Simulation summary

At the r2SCAN+rVV10 level, Cs$_{4}$ZrTe$_{4}$ in No. 137 shows a tellurium 5p band centre (filled states only, valence band top at zero) of -0.90 eV.
At the r2SCAN+rVV10 level, Cs2CeBi2Se6 in C2/m, no. 12 shows a bismuth 6s band centre (filled states only, valence band top at zero) of -9.77 eV, a number of electrons in occupied 6p states per Bi atom of 2.2, a number of electrons in occupied 4p states per Se atom of 4.7 and a selenium 4p band centre (filled states only, valence band top at zero) of -1.51 eV.
At the r2SCAN+rVV10 level, BaSnS$_{3}$ in No. 63 shows a sulfur 3p band centre (filled states only, valence band top at zero) of -2.04 eV.
According to r2SCAN+rVV10, Ag$_{8}$GeTe$_{6}$ in No. 1 has a tellurium 5s band centre (filled states only, valence band top at zero) of -11.26 eV, a number of electrons in occupied 5p states per Te atom of 4.6 and a tellurium 5p band centre (filled states only, valence band top at zero) of -2.77 eV.
At the r2SCAN+U level, KAgPuCl$_{6}$ in No. 163 shows a plutonium 5f band centre (filled states only, valence band top at zero) of -2.37 eV, a number of electrons in occupied 3p states per Cl atom of 5.4 and a chlorine 3p band centre (filled states only, valence band top at zero) of -2.36 eV.
At the r2SCAN+rVV10 level, SrLaAgS3 in Pnma shows a sulfur 3p band centre (filled states only, valence band top at zero) of -1.99 eV.
According to r2SCAN+rVV10, FrCuPaSe$_{3}$ in No. 63 has a selenium 4p band centre (filled states only, valence band top at zero) of -3.47 eV.
According to r2SCAN+rVV10, Cs2Ag2ThS4 in C2/m has a thorium 5f band centre (filled states only, valence band top at zero) of -1.59 eV, a number of electrons in occupied 3p states per S atom of 4.9 and a sulfur 3p band centre (filled states only, valence band top at zero) of -2.32 eV.
According to r2SCAN+rVV10, Cs4Zr6BBr17 in P-421m has a bromine 4p band centre (filled states only, valence band top at zero) of -3.61 eV.
At the r2SCAN+rVV10 level, CsHgPuSe$_{3}$ in No. 63 shows a plutonium 5f band centre (filled states only, valence band top at zero) of -0.76 eV, a number of electrons in occupied 4p states per Se atom of 4.7 and a selenium 4p band centre (filled states only, valence band top at zero) of -2.60 eV.
According to r2SCAN+rVV10, K2CuTaSe4 in Fddd has a selenium 4p band centre (filled states only, valence band top at zero) of -2.31 eV.